Computed values

We ran HSE06 on SrMn2(PO4)2 (R-3) and found that its theoretical smallest valence-to-conduction band separation at the same k-point is 5.86 eV.